Computed values

Calculations on HfMnRh4Zn2 [P4/mmm] with r2SCAN yield a Drude plasma frequency of 3.16 eV, a Fermi-surface rms average of v_F of 3.44 ×10⁵ m/s, a ρλ of 18.0 ×10⁻¹⁶ Ω m², a ħω_p,min of 2.96 eV, a maximum plasma energy ħω_p of 3.25 eV and a product of resistivity and electron mean free path along the most favourable axis of 16.7 ×10⁻¹⁶ Ω m².
Calculations on K3Hg2 [Immm] with r2SCAN yield a Drude plasma frequency of 3.13 eV, a Fermi-surface rms average of v_F of 5.02 ×10⁵ m/s, a ρλ of 27.1 ×10⁻¹⁶ Ω m², a ħω_p,min of 2.26 eV, a maximum plasma energy ħω_p of 3.90 eV and a product of resistivity and electron mean free path along the most favourable axis of 18.8 ×10⁻¹⁶ Ω m².
Calculations on Mo2NiRh9 [P-1, triclinic] with r2SCAN yield a Drude plasma frequency of 3.49 eV, a Fermi-surface rms average of v_F of 2.47 ×10⁵ m/s, a ρλ of 11.1 ×10⁻¹⁶ Ω m², a ħω_p,min of 2.97 eV, a maximum plasma energy ħω_p of 3.89 eV and a product of resistivity and electron mean free path along the most favourable axis of 9.16 ×10⁻¹⁶ Ω m².
With r2SCAN, we obtain for Co2HfIr2TiZn2 [P-4m2, tetragonal] a Drude plasma frequency of 2.70 eV, a Fermi-surface rms average of v_F of 3.47 ×10⁵ m/s, a ρλ of 25.6 ×10⁻¹⁶ Ω m², a ħω_p,min of 2.00 eV, a maximum plasma energy ħω_p of 2.99 eV and a product of resistivity and electron mean free path along the most favourable axis of 21.3 ×10⁻¹⁶ Ω m².
With r2SCAN, we obtain for AgAu3Pd3 [P6_3/m, hexagonal] a Drude plasma frequency of 4.66 eV, a Fermi-surface rms average of v_F of 6.35 ×10⁵ m/s, a ρλ of 15.1 ×10⁻¹⁶ Ω m², a ħω_p,min of 4.55 eV, a maximum plasma energy ħω_p of 4.88 eV and a product of resistivity and electron mean free path along the most favourable axis of 13.9 ×10⁻¹⁶ Ω m².
With r2SCAN, we obtain for BIr [P4/nmm, tetragonal] a Drude plasma frequency of 5.21 eV, a Fermi-surface rms average of v_F of 6.21 ×10⁵ m/s, a ρλ of 11.6 ×10⁻¹⁶ Ω m², a ħω_p,min of 3.42 eV, a maximum plasma energy ħω_p of 5.90 eV and a product of resistivity and electron mean free path along the most favourable axis of 9.16 ×10⁻¹⁶ Ω m².
With r2SCAN, we obtain for In4PtRh [P4/mmm, tetragonal] a Drude plasma frequency of 6.96 eV, a Fermi-surface rms average of v_F of 9.61 ×10⁵ m/s, a ρλ of 10.1 ×10⁻¹⁶ Ω m², a ħω_p,min of 6.74 eV, a maximum plasma energy ħω_p of 7.07 eV and a product of resistivity and electron mean free path along the most favourable axis of 9.78 ×10⁻¹⁶ Ω m².
With r2SCAN+rVV10, we obtain for Tl3Cr2PaSe6 [C2/m] a Drude plasma frequency of 1.49 eV, a Fermi-surface rms average of v_F of 2.12 ×10⁵ m/s, a ρλ of 50.6 ×10⁻¹⁶ Ω m², a ħω_p,min of 1.38 eV, a maximum plasma energy ħω_p of 1.66 eV and a product of resistivity and electron mean free path along the most favourable axis of 42.5 ×10⁻¹⁶ Ω m².